DFT results

Q: What does MS2 give for spinel Ni$_{3}$S$_{4}$?
A: The cell volume is 854.0 Å³, the number of formula units Z is 8 and the volume per atom is 15.25 Å³.

Task: estimate the GGA-PBE result for cubic UMoTcSb (space group F$\bar{4}$3m).
Answer: cell volume 299.0 Å³ and number of atoms in the cell 16

Q: What does HSE give for triclinic Cs$_{24}$Cr$_{7}$O$_{25}$(SO$_{3}$) (space group P1)?
A: The cell volume is 1453 Å³ and the number of atoms in the cell is 60.

Task: estimate the DFT-LDA result for tetragonal Ag$_{6}$Si (space group P4/mmm).
Answer: cell volume (Z = 1) 115.8 Å³

Q: What does PBE+D3(BJ) give for GaAlN2 (space group R3m)?
A: The cell volume (hexagonal axes, 12 atoms) is 132.2 Å³.

Task: estimate the r2SCAN+D3(BJ)-ATM result for Sc5TiW2Zn4 (space group I4mm).
Answer: cell volume (24 atoms) 428.1 Å³ and volume per atom 17.84 Å³

Task: estimate the r²SCAN result for orthorhombic Sr$_{2}$NiRuIn$_{4}$ (space group Amm2).
Answer: cell volume 383.7 Å³ and number of formula units Z 2

Task: estimate the r2SCAN+rVV10 result for monoclinic BiPtO$_{4}$ (space group P2/m).
Answer: cell volume 541.8 Å³ and number of formula units Z 7

Q: What does r²SCAN give for tetragonal Sm$_{2}$BeGa$_{2}$O$_{7}$ (space group P$\bar{4}$2$_{1}$m)?
A: The cell volume is 299.5 Å³ and the number of formula units Z is 2.

Q: What does HSE give for monoclinic LiAlSi$_{2}$N$_{4}$ (space group Pc)?
A: The cell volume is 154.6 Å³, the number of formula units Z is 2 and the volume per atom is 9.660 Å³.

Q: What does vdW-DF-cx give for tetragonal HfAu (space group P4/nmm)?
A: The cell volume (Z = 2) is 75.44 Å³ and the volume per atom is 18.86 Å³.

Task: estimate the r²SCAN result for monoclinic BaFeTe$_{3}$ (space group P2$_{1}$/c).
Answer: cell volume (20 atoms) 664.4 Å³

Task: estimate the r²SCAN result for LaIr2Si (space group Cmcm).
Answer: cell volume (Z = 4) 303.8 Å³ and volume per atom 18.99 Å³

Q: What does r²SCAN give for scheelite-type CaMoO$_{4}$ (space group I4$_{1}$/a)?
A: The cell volume is 310.8 Å³ and the number of formula units Z is 4.

Task: estimate the r2SCAN+U+rVV10 result for rhombohedral NiVTcO$_{7}$ (space group R$\bar{3}$).
Answer: cell volume (hexagonal axes, 60 atoms) 730.8 Å³

Task: estimate the r²SCAN result for tetragonal NaCuHgSnSe$_{4}$ (space group I$\bar{4}$).
Answer: cell volume 438.5 Å³, number of formula units Z 2 and volume per atom 27.41 Å³

Task: estimate the r²SCAN result for orthorhombic Mg$_{6}$NiIn$_{3}$ (space group Pnnm).
Answer: cell volume (20 atoms) 431.4 Å³

Task: estimate the r²SCAN result for rhombohedral La$_{3}$Ni$_{2}$Rh$_{6}$Pt (space group R$\bar{3}$m).
Answer: cell volume (hexagonal axes, Z = 3) 631.4 Å³

Task: estimate the r²SCAN result for Zr3N4 (space group Pnma).
Answer: cell volume (Z = 4) 347.8 Å³ and volume per atom 12.42 Å³

Q: What does rVV10 give for AlB2Sb3 (space group Amm2)?
A: The cell volume (24 atoms) is 639.0 Å³.

Task: estimate the GGA-PBEsol result for monoclinic Cs$_{2}$Pt$_{4}$SeS$_{5}$ (space group Cm).
Answer: cell volume (24 atoms) 616.6 Å³

Q: What does GGA-PBE give for orthorhombic Li$_{2}$RhF$_{7}$ (space group Cccm)?
A: The cell volume is 566.4 Å³ and the number of formula units Z is 4.

Task: estimate the r2SCAN+U result for tetragonal MnCrNbO$_{6}$ (space group P4$_{2}$nm).
Answer: cell volume (Z = 2) 185.9 Å³ and volume per atom 10.33 Å³

Task: estimate the r²SCAN result for δ′-Ti$_{2}$N.
Answer: cell volume (Z = 4) 151.5 Å³